Task: estimate the DFT-PBEsol result for tungsten triselenide (P2<sub>1</sub>/c, No. 14).
Answer: unit-cell volume (32 atoms) 703.4 Å³

Task: estimate the DFT (r2SCAN) result for HfZr3S8 (C2/m).
Answer: unit-cell volume (24 atoms) 488.2 Å³

Task: estimate the SevenNet-0+D3(BJ) (machine-learned potential) result for the bismuth indium gallium oxide BiInGa<sub>2</sub>O<sub>6</sub> (P-3m1, No. 164).
Answer: unit-cell volume 126.2 Å³, number of formula units Z 1 and volume per atom 12.62 Å³

Q: What does MEAM (force field) give for NiPt (P2)?
A: The unit-cell volume (8 atoms) is 104.8 Å³ and the volume per atom is 13.10 Å³.

Q: What does vdW-DF2 give for SiGeS<sub>2</sub>Se<sub>2</sub> (P-3m1, No. 164)?
A: The unit-cell volume (6 atoms) is 139.9 Å³.

Q: What does PET-MAD-S 1.6 (machine-learned potential) give for intermetallic Sr<sub>2</sub>PdIn<sub>2</sub> (C2/m, No. 12)?
A: The unit-cell volume is 594.1 Å³, the number of atoms in the cell is 20 and the volume per atom is 29.70 Å³.

Q: What does DFT (r2SCAN) give for La<sub>2</sub>Nb<sub>2</sub>O<sub>5</sub>S<sub>2</sub> (I4/mmm, No. 139)?
A: The unit-cell volume is 378.2 Å³, the number of formula units Z is 2 and the volume per atom is 17.19 Å³.

Q: What does r²SCAN+rVV10 give for intermetallic Ti<sub>3</sub>Cu<sub>2</sub>Pb<sub>3</sub> (P-62m, No. 189)?
A: The unit-cell volume is 148.4 Å³, the number of formula units Z is 1 and the volume per atom is 18.56 Å³.

Q: What does DFT-PBEsol give for Sc3CoZn2 (P4/mmm)?
A: The unit-cell volume (6 atoms) is 101.1 Å³ and the volume per atom is 16.85 Å³.

Task: estimate the DFT (r2SCAN) result for dicalcium silicate (Fddd, No. 70).
Answer: unit-cell volume 733.6 Å³, number of atoms in the cell 56 and volume per atom 13.10 Å³

Q: What does DFT (r2SCAN) give for LaAgAs2 (Pbcm)?
A: The unit-cell volume (Z = 8) is 737.0 Å³.

Task: estimate the DFT (r2SCAN) result for RbLuSe2 (R-3m).
Answer: unit-cell volume (hexagonal axes) 353.2 Å³ and number of formula units Z 3

Q: What does DFT (r2SCAN) give for the ruthenium aluminum silicide Ru<sub>2</sub>AlSi (Fm-3m, No. 225)?
A: The unit-cell volume is 202.2 Å³ and the number of formula units Z is 4.

Q: What does DFT-PBEsol give for intermetallic SrFeCdBi (I4/mmm, No. 139)?
A: The unit-cell volume is 412.7 Å³, the number of formula units Z is 4 and the volume per atom is 25.79 Å³.

Q: What does SevenNet-0 (machine-learned potential) give for the rubidium cesium platinum fluoride RbCsPtF<sub>6</sub> (P312, No. 149)?
A: The unit-cell volume is 210.0 Å³, the number of formula units Z is 1 and the volume per atom is 23.33 Å³.

Task: estimate the DFT (r2SCAN) result for intermetallic BaHf<sub>5</sub>Sn<sub>3</sub> (Cmcm, No. 63).
Answer: unit-cell volume (36 atoms) 980.6 Å³

Task: estimate the SOGGA11 result for intermetallic CaScZn<sub>4</sub> (Pmmm, No. 47).
Answer: unit-cell volume 125.4 Å³ and number of atoms in the cell 6

Task: estimate the DFT (r2SCAN) result for the yttrium zirconium germanide YZrGe<sub>2</sub> (Pmn2<sub>1</sub>, No. 31).
Answer: unit-cell volume 165.3 Å³ and number of formula units Z 2

Task: estimate the DFT (r2SCAN) result for the strontium calcium tin oxide SrCa<sub>3</sub>Sn<sub>2</sub>O<sub>8</sub> (Pm, No. 6).
Answer: unit-cell volume 188.6 Å³ and number of atoms in the cell 14

Q: What does DFT (r2SCAN) give for LaRhPdSbAs (P4/nmm, No. 129)?
A: The unit-cell volume (10 atoms) is 207.1 Å³ and the volume per atom is 20.71 Å³.

Task: estimate the r²SCAN+U result for tavorite iron fluorosulfate (C2/c, No. 15).
Answer: unit-cell volume 344.4 Å³ and number of formula units Z 4

Task: estimate the DFT (r2SCAN) result for the cobalt nickel beryllium silicide Co<sub>2</sub>NiBeSi<sub>4</sub> (R-3m, No. 166).
Answer: unit-cell volume (hexagonal axes, 24 atoms) 278.9 Å³ and volume per atom 11.62 Å³

Q: What does rev-vdW-DF2 give for zirconium tetrafluoride (P2/c, No. 13) (remark: doubtful: it relaxed to a cell whose proportions differ from the given one's by over 8%)?
A: The unit-cell volume (10 atoms) is 122.5 Å³ and the volume per atom is 12.25 Å³.

Task: estimate the DFT (r2SCAN) result for Ti4FeCoPd3Sn4 (P42mc).
Answer: unit-cell volume 468.5 Å³ and number of atoms in the cell 26

Q: What does r²SCAN+rVV10 give for the lithium bismuth bromide Li<sub>3</sub>BiBr<sub>6</sub> (C2/m, No. 12)?
A: The unit-cell volume is 520.6 Å³ and the number of atoms in the cell is 20.

Q: What does hybrid DFT (HSE06) give for Ba<sub>16</sub>Hf<sub>3</sub>Ti<sub>12</sub>SnO<sub>48</sub> (I4mm, No. 107)?
A: The unit-cell volume (Z = 2) is 2106 Å³.

Task: estimate the hybrid DFT (HSE06) result for intermetallic NiPd<sub>4</sub>Bi (C2/m, No. 12).
Answer: unit-cell volume 187.8 Å³, number of atoms in the cell 12 and volume per atom 15.65 Å³

Q: What does DFT-PBEsol give for intermetallic AuPd<sub>2</sub>Zn (I4/mmm, No. 139)?
A: The unit-cell volume (8 atoms) is 119.1 Å³ and the volume per atom is 14.89 Å³.

Task: estimate the PET-MAD-S 1.6 (machine-learned potential) result for the magnesium zinc cadmium telluride MgZn<sub>2</sub>CdTe<sub>4</sub> (Pm, No. 6).
Answer: unit-cell volume 250.5 Å³ and number of formula units Z 1

Q: What does DFT (r2SCAN) give for the yttrium gallium oxide YGaO<sub>2</sub> (P-3m1, No. 164)?
A: The unit-cell volume (Z = 2) is 132.2 Å³ and the volume per atom is 16.53 Å³.

Q: What does DFT-PBE give for intermetallic Dy<sub>2</sub>Rh<sub>2</sub>Sn (P4/mbm, No. 127)?
A: The unit-cell volume (Z = 2) is 211.9 Å³.

Task: estimate the DFT (r2SCAN) result for the palladium silver telluride Pd<sub>6</sub>Ag<sub>3</sub>Te (P2<sub>1</sub>/m, No. 11).
Answer: unit-cell volume (Z = 2) 328.4 Å³ and volume per atom 16.42 Å³